DFT results

LaNiAl2 (space group Cmcm)
functional: HISS
cell volume V (Z = 4): 315.2 Å³
volume per atom: 19.70 Å³

Au5Ba (space group P6/mmm)
functional: GGA-PBEsol
unit-cell volume (6 atoms): 128.1 Å³

PbSi3C2Ge2 (space group P3m1)
functional: GFN1-xTB (tight binding)
volume of the conventional unit cell: 138.6 Å³
number of atoms in the cell: 8

V2TiHfSe8 (space group Cmm2)
functional: AM05
unit cell volume (24 atoms): 526.9 Å³
volume per atom: 21.95 Å³

NaCl-type ZnS
functional: CHGNet 0.3.0 (machine-learned potential)
unit-cell volume: 133.8 Å³
number of atoms in the cell: 8

AlGaNi2S5 (space group Pmma)
functional: r²SCAN+rVV10
unit-cell volume: 650.5 Å³
number of atoms in the cell: 36

Pt4Si (space group Cmmm)
functional: LDA
volume of the conventional unit cell: 149.4 Å³
number of formula units Z: 2

AcPbClF4 (space group R3m)
functional: r²SCAN+rVV10
volume of the unit cell (hexagonal axes): 374.2 Å³
number of formula units Z: 3

HgNaLi2 (space group Fm-3m)
functional: r²SCAN
conventional cell volume: 318.9 Å³
number of formula units Z: 4

CuScS2 (space group P3m1)
functional: GGA-PBE
cell volume V: 73.40 Å³
number of formula units Z: 1
volume per atom: 18.35 Å³

YLuAsSb (space group R3m)
functional: r²SCAN+D3(BJ)
unit cell volume (hexagonal axes): 309.7 Å³
number of formula units Z: 3

SrLiAs (space group Pnma)
functional: r²SCAN+rVV10
volume of the unit cell (12 atoms): 274.8 Å³

CuAlOSe (space group R3m)
functional: SevenNet-0 (machine-learned potential)
remark: doubtful: it relaxed to a cell whose proportions differ from the given one's by over 8%
unit cell volume (hexagonal axes, Z = 3): 180.4 Å³
volume per atom: 15.03 Å³

Pb2SeS (space group P-4m2)
functional: LDA
volume of the conventional unit cell: 142.2 Å³
number of formula units Z: 1

SnS2 (space group P42/mnm)
functional: SCAN
conventional cell volume (Z = 2): 140.3 Å³

Al3Ni2IrY3 (space group P-62m)
functional: GGA-PBEsol
unit cell volume: 163.4 Å³
number of atoms in the cell: 9
volume per atom: 18.15 Å³